Computed values

When Ni$_{13}$Bi$_{3}$As$_{12}$ (0001) (R$\bar{3}$m, No. 166) is calculated with RPBE, the RPBE adsorption energy of H is 0.45 eV.